{"formula": "tetragonal TiCu2Ag2S4", "sg": "I-42m", "case": "carriers: both", "xc": "a model fitted to full electron-phonon transport (PBEsol, on bands fitted to HSE06's, with spin-orbit coupling)", "highest direction-averaged hole power factor (PF), modeled by a fit to full matrix elements [μW/(cm K²)]": 7.2}